Calculated properties

r2SCAN+rVV10 run on bilayer AuTeI (remark: this method failed a lab check: normal stiffness) finished: normal stiffness = 34.1 GPa/nm